Calculated properties

Compound & Space group & System & Theory & Remark & Result \\
\hline
Mg₃ZnO₄ & Pmmm & point defect Al_Mg, 1a site at (0, 0, 0) & DD-RSH-CAM & - & (+/0) defect level above the top of the valence band 6.77 eV; (+/0) defect level below the bottom of the conduction band 0.03 eV \\
BaZrCo₂ & P4/mmm & - & MACE-MPA-0 (machine-learned potential) & - & min. optical phonon freq. at Γ (imag. as negative) 64.81 cm-1 \\
Ga₄AlBN₆ & R3 & pressurized to 6 GPa & HSE06 hybrid DFT & - & cell volume per atom 9.9 Å³ per atom \\
Ni₂Nb₂Si₃Ge & P4mm & - & WC & - & N(E) within ~0.2 eV of E_F 0.648 states/eV per atom \\
RbMo3Se3 & P63/m & - & r2SCAN meta-GGA & - & calculated density 5.87 g/cm³; formation energy with respect to competing phases -83 meV atom⁻¹; cohesive energy 4.46 eV per atom \\
LaRh2Si & Cmcm & - & r2SCAN meta-GGA & - & mean Bader charge on lanthanum atoms 1.56 e; mean Bader charge on rhodium atoms -1.08 e; mean Bader charge on silicon atoms 0.61 e \\
Na3Ag3Sb2 & R-3m & - & r²SCAN+rVV10 & - & density-of-states mass of conduction electrons 0.51 mₑ; effective DOS N_c (T = 300 K) 9e+18 per cm³; energy difference between the first and second conduction bands 0.79 eV; effective mass of holes 0.63 mₑ; density-of-states mass m_d* for holes 1.2 mₑ; valence-band effective DOS at room temperature 3.4e+19 per cm³ \\
tantalum & Im3̄m & [110], [001] shear strain component = +2.25% & r2SCAN meta-GGA & - & mean nearest-neighbour distance 2.832 Å; d_min(Ta–first shell) 2.832 Å; maximum distance from Ta to its first-shell neighbors 2.893 Å \\
NiCuAl & Cmcm & (010) face, nonmagnetic calculation & RPBE & - & surface energy σ 1.47 J/m2 \\
HfSi₅C₆ & R3 & -3% (0001) biaxial strain & DFT (PBEsol) & - & elastic strain energy 31.21 meV atom⁻¹; average in-plane stress (tensile positive) -15.29 GPa \\
Pb₂CdTeO₆ & C2/c & 300 K & r2SCAN meta-GGA & - & cutoff frequency for 50% of the phonon heat transport 35 cm-1; cutoff frequency for 90% of the phonon heat transport 242 cm-1 \\
europium(II) metaborate & Pbcn & - & r2SCAN meta-GGA & without LO-TO splitting & highest Γ-point phonon frequency 1575 cm-1 \\
Pd₈ZnSb₂ & C2/m & - & r2SCAN meta-GGA & - & magnitude of the Sb quadrupole coupling constant 86.7 MHz; highest zero-field quadrupole resonance frequency of the Sb nuclei 25.4 MHz \\
C₁₄H₂₀BClFeOSn & P1̄ & - & r²SCAN+rVV10 shifted to the HSE06 gap & - & n_∞ 1.73; high-frequency dielectric constant 3.00; RI at 589 nm 1.76; static electronic birefringence 0.083; birefringence at 589 nm 0.102; Abbe number (ν_d) 37 \\
I4/mcm KN3(100) on I-42d CuInSe2(103) & - & - & r²SCAN+rVV10 with HSE06 band edges & - & valence band offset (KN₃ relative to CuInSe₂) -1.77 eV; conduction band offset (KN₃ relative to CuInSe₂) 3.01 eV \\
Sr₂CaPt₃Si₆ & C2/m & - & r2SCAN meta-GGA & - & average nearest-neighbor distance at the 6-coordinate Pt site 2.474 Å \\